DFT results

Q: What does r2SCAN+rVV10 give for Ba2ZnSb2 [Ibam] (T/K = 300)?
A: The cubic force at classical thermal amplitudes (% of harmonic) is 22, the four-phonon scattering as a percentage of all scattering of heat-carrying phonons is 6 and the percentage contribution of tunneling to thermal conductivity is 6.

Q: What does r2SCAN give for Sc3PTe2 [C2/c]?
A: The mean atomic volume is 23.2 Å³/atom.

Task: estimate the r2SCAN with HSE06 band edges result for sulfur-site fluorine in BaLa2ZnS5 [I4/mcm] (4c position, (x, y, z) = (0, 0, 0)).
Answer: transition level ε(+1/0) measured from the VBM 2.32 eV and donor ionization energy (+1/0) 0.02 eV

Q: What does r2SCAN give for Ti3C2 [Fddd]?
A: The 3d orbital population per Ti atom (occupied states) is 2.8, the occupied Ti 3d band center relative to the Fermi level is -2.42 eV, the 2p orbital population per C atom (occupied states) is 3.4 and the occupied C 2p band center relative to the Fermi level is -3.35 eV.

Q: What does r2SCAN+rVV10 give for BaPb5S6 [C2/m]?
A: The phonon cutoff frequency is 255 cm-1, the highest Γ-point LO phonon wavenumber is 251 cm-1, the phonon band centre is 115 cm-1, the Debye temperature from the mean lattice vibrational frequency is 221 K, the maximum phonon gap is 0 cm-1 and the zero-point vibrational energy (ZPVE) is 21.5 meV per atom.

Task: estimate the r2SCAN result for Zn5Ga4Al [Pmmn].
Answer: absorption cross section per particle volume (C_abs/V) for a small sphere immersed in water, 400 to 700 nm 4.6 μm²/μm³ and absorption cross section per particle volume (C_abs/V) for a small sphere immersed in water, 700 to 1350 nm 1.2 μm²/μm³

Task: estimate the r2SCAN shifted to the HSE06 gap result for Cs2YPu3O12 [C2/m].
Answer: RI at 589 nm (vibration direction 26° from a) 2.15, refractive index at 589 nm at 58° to the c axis 2.31 and refractive index for 589 nm light polarised parallel to the b-axis 2.70

Q: What does r2SCAN give for Na2Ni2ZrS4 [P-1]?
A: The energy above hull (E_hull) is 69 meV per atom, the atomization energy per atom is 4.41 eV per atom and the density is 3.92 g/cm3.

Task: estimate the r2SCAN result for SrSc2Mg9 [R-3m].
Answer: bulk modulus B 39 GPa

Task: estimate the r2SCAN+rVV10 result for Ag2MgGaTe4 [I-4].
Answer: density of states at the Fermi energy 0.70 per eV per atom

Q: What does r2SCAN give for La5ZnGa2 [I4/mcm]?
A: The density of states at the Fermi energy is 0.91 per eV per atom.

Task: estimate the HSE06 result for Be4CdTe5 [I-4m2].
Answer: frequency of the lowest Γ-point optical mode (negative values denote imaginary frequencies) 42.53 cm-1

Q: What does r2SCAN+rVV10 give for RbTlAl2Cl8 [R-3]?
A: The energy above hull (E_hull) is 10 meV per atom, the atomization energy per atom is 3.66 eV per atom, the density is 3.01 g/cm3 and the ΔEf with SOC is -1.879 eV per atom.

Q: What does r2SCAN+rVV10 give for Ca2SbSe [C2/m]?
A: The absorption cross section per particle volume (C_abs/V) for a small sphere immersed in water, 400 to 700 nm is 19 μm²/μm³ and the absorption cross section per particle volume (C_abs/V) for a small sphere immersed in water, 700 to 1350 nm is 12 μm²/μm³.

Q: What does r2SCAN give for HfPt5Sb [P4/mmm]?
A: The average Bader volume of Hf is 11.3 Å3, the average Bader volume of Pt is 18.9 Å3 and the average Bader volume of Sb is 17.6 Å3.

Q: What does r2SCAN+rVV10 give for the (3 0 1) surface of Ta8Zn [I4/mmm]?
A: The specific surface energy is 2.83 J m⁻².